DFT results

## beta-CuCNS in No. 186, -4.5% strain along the [11-20] axis, no transverse cell relaxation
mBEEF results
remark: doubtful
mean electron mass: 0.84 m_e

## C10H4Cl5NO2S in No. 2, uniaxial [001] strain of -3%
PBEsol+D3(BJ) results
mean electron mass: 3.88 m_e

## Cd3SSeTe in No. 8
LDA results
mean electron mass: 0.05 m_e

## Cs2K5O2Cl3 in I4/mmm
r2SCAN+rVV10 results
mean electron mass: 0.46 m_e